Computed values

r2SCAN gives CrLaS<sub>3</sub> [Pnma] (600 K) a v<sub>median</sub> of heat carriers along the axis of largest κ of 2.0 km/s and a median relaxation time of heat-carrying phonons along the highest-κ direction of 3.3 ps. r²SCAN+rVV10 gives In<sub>5</sub>AgSe<sub>4</sub>S<sub>4</sub> [P-42m] (600 K) a median speed of heat-carrying phonons along the lowest-κ direction of 1.4 km/s and a κ-weighted median phonon lifetime for transport along the least conductive direction of 19 ps. r²SCAN+rVV10 predicts that In<sub>2</sub>Ca<sub>2</sub>S<sub>5</sub> [P-3m1] (600 K) has a median speed of heat-carrying phonons along the lowest-κ direction of 1.3 km/s and a κ-weighted median phonon lifetime for transport along the least conductive direction of 30 ps. r2SCAN gives Cr3C2 [Pnma] (at 300 K) a v<sub>median</sub> of heat carriers along the axis of largest κ of 3.5 km/s and a median relaxation time of heat-carrying phonons along the highest-κ direction of 7.1 ps. r2SCAN predicts that PX-phase TiPbO<sub>3</sub> (300 K) has a v<sub>median</sub> of heat carriers along the axis of largest κ of 1.5 km/s and a median relaxation time of heat-carrying phonons along the highest-κ direction of 2.3 ps. r²SCAN+rVV10 gives Hf3Te2 [I4/mmm] (at 600 K) a median speed of heat-carrying phonons along the lowest-κ direction of 1.1 km/s and a κ-weighted median phonon lifetime for transport along the least conductive direction of 110 ps. r²SCAN+rVV10 gives GdRbTe<sub>4</sub> [P4/nbm] (300 K) a v<sub>median</sub> of heat carriers along the axis of largest κ of 1.5 km/s and a median relaxation time of heat-carrying phonons along the highest-κ direction of 9.8 ps. r2SCAN predicts that Ca₂CuCoN₂ [Pmmm] (temperature: 600 K) has a median speed of heat-carrying phonons along the lowest-κ direction of 1.9 km/s and a κ-weighted median phonon lifetime for transport along the least conductive direction of 7.1 ps. r2SCAN predicts that Pd(SeO3)2 [P21/c] (at 300 K) has a median speed of heat-carrying phonons along the lowest-κ direction of 1.8 km/s and a κ-weighted median phonon lifetime for transport along the least conductive direction of 31 ps. r²SCAN+rVV10 gives AuKSe<sub>2</sub> [P4/mbm] (600 K) a median speed of heat-carrying phonons along the lowest-κ direction of 0.96 km/s and a κ-weighted median phonon lifetime for transport along the least conductive direction of 6.7 ps. r2SCAN gives AgSiF₅ [C2/c] (temperature: 300 K) a v<sub>median</sub> of heat carriers along the axis of largest κ of 2.5 km/s and a median relaxation time of heat-carrying phonons along the highest-κ direction of 0.48 ps. r2SCAN predicts that RbZn<sub>2</sub>BO<sub>3</sub>Br<sub>2</sub> [R32] (300 K) has a median group velocity v<sub>g</sub> of the heat carriers of 1.4 km/s. r²SCAN+U predicts that FeSr<sub>2</sub>O<sub>3</sub>Cl [P4/nmm] (300 K) has a median speed of heat-carrying phonons along the lowest-κ direction of 1.7 km/s and a κ-weighted median phonon lifetime for transport along the least conductive direction of 12 ps. r2SCAN gives MgSnAs<sub>2</sub>O<sub>8</sub> [C2/m] (300 K) a median speed of heat-carrying phonons along the lowest-κ direction of 1.7 km/s and a κ-weighted median phonon lifetime for transport along the least conductive direction of 9.1 ps. r2SCAN predicts that YN [P63/mmc] (at 600 K) has a v<sub>median</sub> of heat carriers along the axis of largest κ of 3.4 km/s and a median relaxation time of heat-carrying phonons along the highest-κ direction of 13 ps. r2SCAN gives SrPt2O6 [P-31m] (at 600 K) a median speed of heat-carrying phonons along the lowest-κ direction of 1.2 km/s and a κ-weighted median phonon lifetime for transport along the least conductive direction of 7.3 ps.